Computed values

- Zr6InSn (P-6m2): r²SCAN zirconium 4d density of states at the Fermi energy per eV per zirconium atom 0.59, indium 5s density of states at the Fermi energy per eV per indium atom 0.017, indium 5p density of states at the Fermi energy per eV per indium atom 0.27, tin 5s density of states at the Fermi energy per eV per tin atom 0.022, tin 5p density of states at the Fermi energy per eV per tin atom 0.23
- monoclinic Y5SnTe5 (C2/m, no. 12): r²SCAN+rVV10 yttrium 4d density of states at the Fermi energy per eV per yttrium atom 0.39, tin 5s density of states at the Fermi energy per eV per tin atom 0.001, tin 5p density of states at the Fermi energy per eV per tin atom 0.087, tellurium 5s density of states at the Fermi energy per eV per tellurium atom 0.001, tellurium 5p density of states at the Fermi energy per eV per tellurium atom 0.040
- cubic MgPdCuAg (F-43m, no. 216): r²SCAN palladium 4d density of states at the Fermi energy per eV per palladium atom 0.19, copper 3d density of states at the Fermi energy per eV per copper atom 0.091, silver 4d density of states at the Fermi energy per eV per silver atom 0.043
- orthorhombic ScCo2BC (Cmcm, no. 63): r²SCAN scandium 3d density of states at the Fermi energy per eV per scandium atom 0.44, cobalt 3d density of states at the Fermi energy per eV per cobalt atom 0.85, boron 2p density of states at the Fermi energy per eV per boron atom 0.17, carbon 2p density of states at the Fermi energy per eV per carbon atom 0.25
- cubic Nb6RhSb (Pm-3, no. 200): r²SCAN niobium 4d density of states at the Fermi energy per eV per niobium atom 1.33, rhodium 4d density of states at the Fermi energy per eV per rhodium atom 1.08, antimony 5s density of states at the Fermi energy per eV per antimony atom 0.042, antimony 5p density of states at the Fermi energy per eV per antimony atom 0.28
- hexagonal ScTiCo (P-62m, no. 189): r²SCAN scandium 3d density of states at the Fermi energy per eV per scandium atom 0.85, titanium 3d density of states at the Fermi energy per eV per titanium atom 1.29, cobalt 3d density of states at the Fermi energy per eV per cobalt atom 0.57
- monoclinic La3Pt4Al2 (C2/m, no. 12): r²SCAN lanthanum 5d density of states at the Fermi energy per eV per lanthanum atom 0.93, lanthanum 4f density of states at the Fermi energy per eV per lanthanum atom 0.11, platinum 5d density of states at the Fermi energy per eV per platinum atom 0.22, aluminum 3p density of states at the Fermi energy per eV per aluminum atom 0.73
- triclinic InSnSe3 (P-1, no. 2): r²SCAN+rVV10 indium 5s density of states at the Fermi energy per eV per indium atom 0.047, indium 5p density of states at the Fermi energy per eV per indium atom 0.059, tin 5s density of states at the Fermi energy per eV per tin atom 0.29, tin 5p density of states at the Fermi energy per eV per tin atom 0.095, selenium 4p density of states at the Fermi energy per eV per selenium atom 0.22
- orthorhombic CaCu2Zn10 (Fmmm, no. 69): r²SCAN calcium 3d density of states at the Fermi energy per eV per calcium atom 0.96, copper 3d density of states at the Fermi energy per eV per copper atom 0.11, zinc 3d density of states at the Fermi energy per eV per zinc atom 0.009
- monoclinic Pd5PtCu6 (C2/m, no. 12): r²SCAN palladium 4d density of states at the Fermi energy per eV per palladium atom 0.56, platinum 5d density of states at the Fermi energy per eV per platinum atom 0.67, copper 3d density of states at the Fermi energy per eV per copper atom 0.097
- Sr8Sc (I4/mmm): r²SCAN scandium 3d density of states at the Fermi energy per eV per scandium atom 1.40, strontium 4d density of states at the Fermi energy per eV per strontium atom 0.83
- hexagonal BaZn3 (P63/mmc, no. 194): r²SCAN barium 5d density of states at the Fermi energy per eV per barium atom 0.88, zinc 3d density of states at the Fermi energy per eV per zinc atom 0.005